Within r²SCAN, Ba3InCl3F6 in P63/m (at 300 K) is found to have a wavenumber below which vibrational modes carry 50% of the heat current of 32 cm⁻¹ and a wavenumber below which vibrational modes carry 90% of the heat current of 95 cm⁻¹.
MnVF4 in P21/c (calculated at 300 K) was studied in r2SCAN+U, where its wavenumber below which vibrational modes carry 50% of the heat current equals 76 cm⁻¹ and its wavenumber below which vibrational modes carry 90% of the heat current equals 186 cm⁻¹.
Within r²SCAN, Te2O5 in P21 (at 600 K) is found to have a wavenumber below which vibrational modes carry 50% of the heat current of 53 cm⁻¹ and a wavenumber below which vibrational modes carry 90% of the heat current of 168 cm⁻¹.
Within r²SCAN, AuInCr4S8 in F-43m (calculated at 300 K) is found to have a wavenumber below which vibrational modes carry 50% of the heat current of 85 cm⁻¹ and a wavenumber below which vibrational modes carry 90% of the heat current of 198 cm⁻¹.
Within r2SCAN+rVV10, olivine-type CaYbInS4 (calculated at 600 K) is found to have a wavenumber below which vibrational modes carry 50% of the heat current of 32 cm⁻¹ and a wavenumber below which vibrational modes carry 90% of the heat current of 116 cm⁻¹.
Ba2V(BO3)2 in C2/m (at 600 K) was studied in r2SCAN+U, where its wavenumber below which vibrational modes carry 50% of the heat current equals 64 cm⁻¹ and its wavenumber below which vibrational modes carry 90% of the heat current equals 249 cm⁻¹.
SnTaO3 in C2 (at 600 K) was studied in r²SCAN, where its wavenumber below which vibrational modes carry 50% of the heat current equals 46 cm⁻¹ and its wavenumber below which vibrational modes carry 90% of the heat current equals 214 cm⁻¹.
Within r²SCAN, BaGeTeO6 in P-31c (at 600 K) is found to have a wavenumber below which vibrational modes carry 50% of the heat current of 72 cm⁻¹ and a wavenumber below which vibrational modes carry 90% of the heat current of 294 cm⁻¹.
Within r2SCAN+rVV10, Mg2Ga2Se4S in P-3m1 (at 300 K) is found to have a wavenumber below which vibrational modes carry 50% of the heat current of 54 cm⁻¹ and a wavenumber below which vibrational modes carry 90% of the heat current of 108 cm⁻¹.
Within r2SCAN+rVV10, ScH2Br in R-3m (calculated at 300 K) is found to have a wavenumber below which vibrational modes carry 50% of the heat current of 76 cm⁻¹ and a wavenumber below which vibrational modes carry 90% of the heat current of 199 cm⁻¹.
CoAuS2 in R-3m (at 600 K) was studied in r²SCAN, where its wavenumber below which vibrational modes carry 50% of the heat current equals 115 cm⁻¹ and its wavenumber below which vibrational modes carry 90% of the heat current equals 236 cm⁻¹.
CuZnV2O7 in C2 (calculated at 300 K) was studied in r²SCAN, where its wavenumber below which vibrational modes carry 50% of the heat current equals 42 cm⁻¹ and its wavenumber below which vibrational modes carry 90% of the heat current equals 222 cm⁻¹.
lanthanum fluoride selenide (LaSeF) in P63/mmc (calculated at 600 K) was studied in r²SCAN, where its wavenumber below which vibrational modes carry 50% of the heat current equals 75 cm⁻¹ and its wavenumber below which vibrational modes carry 90% of the heat current equals 130 cm⁻¹.
CaMo2O4 in Pmmn (at 300 K) was studied in r2SCAN+U, where its wavenumber below which vibrational modes carry 50% of the heat current equals 74 cm⁻¹ and its wavenumber below which vibrational modes carry 90% of the heat current equals 161 cm⁻¹.
Within r²SCAN, Na4RuH6 in R-3c (calculated at 300 K) is found to have a wavenumber below which vibrational modes carry 50% of the heat current of 53 cm⁻¹ and a wavenumber below which vibrational modes carry 90% of the heat current of 145 cm⁻¹.
Sr2Ag(PO4)2 in C2/m (calculated at 300 K) was studied in r²SCAN, where its wavenumber below which vibrational modes carry 50% of the heat current equals 54 cm⁻¹ and its wavenumber below which vibrational modes carry 90% of the heat current equals 177 cm⁻¹.
SrP in P-62m (calculated at 600 K) was studied in r2SCAN+rVV10, where its wavenumber below which vibrational modes carry 50% of the heat current equals 57 cm⁻¹ and its wavenumber below which vibrational modes carry 90% of the heat current equals 130 cm⁻¹.
Within r²SCAN, Na5ErMo4O16 in I41/a (calculated at 300 K) is found to have a wavenumber below which vibrational modes carry 50% of the heat current of 38 cm⁻¹ and a wavenumber below which vibrational modes carry 90% of the heat current of 127 cm⁻¹.
Within r²SCAN, Ba7Sn(BO3)6 in R-3 (calculated at 300 K) is found to have a wavenumber below which vibrational modes carry 50% of the heat current of 37 cm⁻¹ and a wavenumber below which vibrational modes carry 90% of the heat current of 113 cm⁻¹.
Cu2InGaS4 in I-4 (calculated at 300 K) was studied in r²SCAN, where its wavenumber below which vibrational modes carry 50% of the heat current equals 39 cm⁻¹ and its wavenumber below which vibrational modes carry 90% of the heat current equals 62 cm⁻¹.
W3MoS8 in P-6m2 (calculated at 300 K) was studied in r2SCAN+rVV10, where its wavenumber below which vibrational modes carry 50% of the heat current equals 107 cm⁻¹ and its wavenumber below which vibrational modes carry 90% of the heat current equals 148 cm⁻¹.
Within r²SCAN, Mg2ScCr3S8 in R-3m (at 300 K) is found to have a wavenumber below which vibrational modes carry 50% of the heat current of 57 cm⁻¹ and a wavenumber below which vibrational modes carry 90% of the heat current of 151 cm⁻¹.
Within r²SCAN, MgSi2B12 in Pnma (calculated at 300 K) is found to have a wavenumber below which vibrational modes carry 50% of the heat current of 123 cm⁻¹ and a wavenumber below which vibrational modes carry 90% of the heat current of 291 cm⁻¹.
barysilite Pb8MnSi6O21 (calculated at 300 K) was studied in r2SCAN+U, where its wavenumber below which vibrational modes carry 50% of the heat current equals 29 cm⁻¹ and its wavenumber below which vibrational modes carry 90% of the heat current equals 309 cm⁻¹.
Within r2SCAN+rVV10, In2S3 in P61 (at 600 K) is found to have a wavenumber below which vibrational modes carry 50% of the heat current of 25 cm⁻¹ and a wavenumber below which vibrational modes carry 90% of the heat current of 54 cm⁻¹.
Within r²SCAN, K3Cu3As2 in R-3m (calculated at 300 K) is found to have a wavenumber below which vibrational modes carry 50% of the heat current of 30 cm⁻¹ and a wavenumber below which vibrational modes carry 90% of the heat current of 130 cm⁻¹.
BiRuS in P21/c (at 300 K) was studied in r²SCAN, where its wavenumber below which vibrational modes carry 50% of the heat current equals 41 cm⁻¹ and its wavenumber below which vibrational modes carry 90% of the heat current equals 79 cm⁻¹.
Within r2SCAN+U, Mn2Ta2O7 in C2/m (calculated at 300 K) is found to have a wavenumber below which vibrational modes carry 50% of the heat current of 54 cm⁻¹ and a wavenumber below which vibrational modes carry 90% of the heat current of 328 cm⁻¹.
Within r²SCAN, CaAl2S4 in Pnma (at 300 K) is found to have a wavenumber below which vibrational modes carry 50% of the heat current of 58 cm⁻¹ and a wavenumber below which vibrational modes carry 90% of the heat current of 169 cm⁻¹.
RbLiLa2Se4 in Cmcm (calculated at 600 K) was studied in r2SCAN+rVV10, where its wavenumber below which vibrational modes carry 50% of the heat current equals 34 cm⁻¹ and its wavenumber below which vibrational modes carry 90% of the heat current equals 104 cm⁻¹.
PtIn6Si2O9 in Fm-3m (at 600 K) was studied in r²SCAN, where its wavenumber below which vibrational modes carry 50% of the heat current equals 48 cm⁻¹ and its wavenumber below which vibrational modes carry 90% of the heat current equals 196 cm⁻¹.
Within r2SCAN+U, SrMg14FeO16 in Pmmm (calculated at 300 K) is found to have a wavenumber below which vibrational modes carry 50% of the heat current of 127 cm⁻¹ and a wavenumber below which vibrational modes carry 90% of the heat current of 417 cm⁻¹.